Computed values

| crystal | space group | method | result |
|---|---|---|---|
| wurtzite-stannite Cu2HgSiSe4 | - | r²SCAN | 1D u_rms(Cu) at 0 K 0.054 Å; 1D u_rms(Hg) at 0 K 0.045 Å; 1D u_rms(Si) at 0 K 0.049 Å; 1D u_rms(Se) at 0 K 0.043 Å |
| monoclinic Ni3Mo2O8(TeO3) | No. 12 | r2SCAN+U | 1D u_rms(Ni) at 0 K 0.040 Å; 1D u_rms(Mo) at 0 K 0.032 Å; 1D u_rms(Te) at 0 K 0.033 Å; 1D u_rms(O) at 0 K 0.057 Å |
| Ba4As2Se | Fd-3m | r2SCAN+rVV10 | 1D u_rms(Ba) at 0 K 0.045 Å; 1D u_rms(As) at 0 K 0.051 Å; 1D u_rms(Se) at 0 K 0.053 Å |
| rhombohedral ScI3 | No. 148 | r2SCAN+rVV10 | 1D u_rms(Sc) at 0 K 0.052 Å; 1D u_rms(I) at 0 K 0.046 Å |
| cubic spinel CuIn5S8 | - | r²SCAN | 1D u_rms(Cu) at 0 K 0.055 Å; 1D u_rms(In) at 0 K 0.041 Å; 1D u_rms(S) at 0 K 0.051 Å |
| orthorhombic MgCd3O4 | No. 65 | r²SCAN | 1D u_rms(Mg) at 0 K 0.055 Å; 1D u_rms(Cd) at 0 K 0.036 Å; 1D u_rms(O) at 0 K 0.059 Å |
| V7S8 | P-1 | r²SCAN | 1D u_rms(V) at 0 K 0.043 Å; 1D u_rms(S) at 0 K 0.046 Å |
| monoclinic Na2Cu2ZrS4 | No. 12 | r²SCAN | 1D u_rms(Na) at 0 K 0.077 Å; 1D u_rms(Cu) at 0 K 0.052 Å; 1D u_rms(Zr) at 0 K 0.040 Å; 1D u_rms(S) at 0 K 0.051 Å |
| trigonal ZnMnTeO6 | No. 163 | r2SCAN+U | 1D u_rms(Zn) at 0 K 0.045 Å; 1D u_rms(Mn) at 0 K 0.035 Å; 1D u_rms(Te) at 0 K 0.028 Å; 1D u_rms(O) at 0 K 0.052 Å |
| monoclinic Na2Ca3Br8 | No. 12 | r2SCAN+rVV10 | 1D u_rms(Na) at 0 K 0.080 Å; 1D u_rms(Ca) at 0 K 0.058 Å; 1D u_rms(Br) at 0 K 0.056 Å |
| monoclinic Tb3ONSe2 | No. 12 | r²SCAN | 1D u_rms(Tb) at 0 K 0.032 Å; 1D u_rms(O) at 0 K 0.054 Å; 1D u_rms(N) at 0 K 0.054 Å; 1D u_rms(Se) at 0 K 0.042 Å |
| CdCrO4 | Cmcm | r²SCAN | 1D u_rms(Cd) at 0 K 0.040 Å; 1D u_rms(Cr) at 0 K 0.041 Å; 1D u_rms(O) at 0 K 0.065 Å |
| monoclinic ZrF4 | No. 14 | r²SCAN | 1D u_rms(Zr) at 0 K 0.032 Å; 1D u_rms(F) at 0 K 0.060 Å |
| monoclinic La2ScInO6 | No. 14 | r²SCAN | 1D u_rms(La) at 0 K 0.034 Å; 1D u_rms(Sc) at 0 K 0.039 Å; 1D u_rms(In) at 0 K 0.031 Å; 1D u_rms(O) at 0 K 0.059 Å |
| orthorhombic Ba2Cu3O5 | No. 65 | r²SCAN | 1D u_rms(Ba) at 0 K 0.036 Å; 1D u_rms(Cu) at 0 K 0.040 Å; 1D u_rms(O) at 0 K 0.061 Å |
| orthorhombic ScNiGa2 | No. 63 | r²SCAN | 1D u_rms(Sc) at 0 K 0.046 Å; 1D u_rms(Ni) at 0 K 0.042 Å; 1D u_rms(Ga) at 0 K 0.041 Å |